Within r2SCAN+D3(BJ)-ATM, TlRb2PO4 (space group Imm2, orthorhombic) is found to have a volume of the unit cell (16 atoms) of 297.6 Å³.
Within GFN1-xTB (tight binding), ZnPb4Se5 (space group I4/mmm, tetragonal) is found to have a volume of the unit cell of 510.7 Å³ and a number of atoms in the cell of 20.
Within DFT-PBE, V2Lu5C7 (space group Cmmm, orthorhombic) is found to have a volume of the unit cell of 377.2 Å³ and a number of atoms in the cell of 28.
Al2Sc2InN5 (space group Imm2, orthorhombic) was studied in PET-OMAD-S (machine-learned potential), where its volume of the unit cell equals 256.5 Å³ and its number of atoms in the cell equals 20.
BaZrP2O8 (space group P-3m1) was studied in DFT-r2SCAN, where its volume of the unit cell (Z = 1) equals 181.0 Å³.
Within r2SCAN+U, FeZnPb2O6 (space group R3, rhombohedral) is found to have a volume of the unit cell (hexagonal axes) of 372.6 Å³, a number of atoms in the cell of 30 and a volume per atom of 12.42 Å³.
Within DFT-HSE06, YbCs2BrCl3 (space group Cmmm, orthorhombic) is found to have a volume of the unit cell of 1029 Å³ and a number of formula units Z of 4.
H3OCl (space group R3m) was studied in DFT (LDA) (remark: doubtful: it relaxed to a cell whose proportions differ from the given one's by over 8%), where its volume of the unit cell (hexagonal axes, 15 atoms) equals 148.6 Å³.
Within r2SCAN+rVV10, In2ZnSe3S (space group P1, triclinic) is found to have a volume of the unit cell (7 atoms) of 182.1 Å³.
Zn2Cd2Se3Te (space group Cm, monoclinic) was studied in SevenNet-0 (machine-learned potential), where its volume of the unit cell equals 449.9 Å³ and its number of formula units Z equals 2.
Cs2RbMg3H9 (space group R-3m) was studied in r2SCAN+SOC, where its volume of the unit cell (hexagonal axes, 45 atoms) equals 725.6 Å³.
Pd (space group Fm-3m) was studied in DFT-PBE, where its volume of the unit cell equals 61.26 Å³ and its number of atoms in the cell equals 4.
CoIrGe2 (space group Pmn21) was studied in DFT-PBEsol, where its volume of the unit cell equals 114.0 Å³ and its number of formula units Z equals 2.
Sn2FeZr6 (space group P-62m, hexagonal) was studied in GAM, where its volume of the unit cell equals 193.3 Å³, its number of formula units Z equals 1 and its volume per atom equals 21.48 Å³.
Within DFT-r2SCAN, AuRb2I (space group P4/mmm, tetragonal) is found to have a volume of the unit cell (4 atoms) of 157.1 Å³.
CuKF4 (space group C2/m, monoclinic) was studied in DFT-r2SCAN, where its volume of the unit cell (Z = 2) equals 196.7 Å³ and its volume per atom equals 16.39 Å³.
Within PET-OMat-S (machine-learned potential), Lu6TeS12 (space group R-3, rhombohedral) is found to have a volume of the unit cell (hexagonal axes, Z = 3) of 1302 Å³.
Within DFT-r2SCAN, Pb6S5Se (space group P-3m1, trigonal) is found to have a volume of the unit cell (Z = 1) of 325.3 Å³.
Within optB86b-vdW, livingstonite HgSb4S8 is found to have a volume of the unit cell (Z = 8) of 2482 Å³ and a volume per atom of 23.87 Å³.
CaSrBa2S4 (space group P2/m, monoclinic) was studied in DFT-HSE06, where its volume of the unit cell equals 231.8 Å³, its number of formula units Z equals 1 and its volume per atom equals 28.97 Å³.
TiTaRu2 (space group P4/mmm) was studied in DFT-r2SCAN, where its volume of the unit cell (4 atoms) equals 60.13 Å³.
Within DFT-HSE06, RhSrGeSi2 (space group I4mm, tetragonal) is found to have a volume of the unit cell (10 atoms) of 185.5 Å³ and a volume per atom of 18.55 Å³.
Within r2SCAN+rVV10, HgCsSiTe3 (space group P-1, triclinic) is found to have a volume of the unit cell (12 atoms) of 439.8 Å³.
Within PET-OMat-S (machine-learned potential), AlIn3As4 (space group Pm, monoclinic) is found to have a volume of the unit cell (16 atoms) of 447.8 Å³.